DFT results

Formula  Space group  Theory  Result
Sc2IrCu  Fm-3m  r²SCAN  unit cell volume (Z = 4) 268.7 Å³
VAu2  Cmcm  optB88-vdW  unit cell volume (12 atoms) 201.5 Å³; volume per atom 16.79 Å³
GaZrN2  C2/m  HSE  conventional cell volume 90.10 Å³; number of formula units Z 2
NbV2Se4S2  P3m1  r²SCAN+rVV10  cell volume (Z = 1) 187.7 Å³; volume per atom 20.86 Å³
BaS2O6  R3  SevenNet-0+D3(BJ) (machine-learned potential)  unit-cell volume (hexagonal axes, 27 atoms) 512.5 Å³
LaYNiMnO6  P21  r²SCAN  unit-cell volume 224.8 Å³; number of atoms in the cell 20
zincblende aluminium arsenide  -  r²SCAN  cell volume (8 atoms) 182.9 Å³
Sb2Ga2STe4Se  Cm  r²SCAN+D3(BJ)  cell volume V 559.0 Å³; number of formula units Z 2
Cu4Si  I4/m  optPBE-vdW  cell volume V (Z = 2) 122.7 Å³
Na2PtP2  Cmcm  LDA  conventional cell volume (20 atoms) 396.3 Å³; volume per atom 19.81 Å³
Pd2Co3Pt2Ni  I-4m2  GGA-PBEsol  volume of the conventional unit cell 204.6 Å³; number of formula units Z 2
PbLaPaO2  I4mm  r²SCAN  conventional cell volume 212.9 Å³; number of atoms in the cell 10
graphite (C)  P63/mmc  LDA  conventional cell volume 33.24 Å³; number of atoms in the cell 4
Ti3MoCo2Cu2  P4mm  GGA-PBEsol  cell volume (8 atoms) 105.2 Å³
lutetium(III) fluoride  Pm-3m  optB88-vdW  volume of the conventional unit cell (4 atoms) 78.97 Å³
BeSiSb2  Amm2  HSEsol  volume of the conventional unit cell (Z = 8) 764.5 Å³; volume per atom 23.89 Å³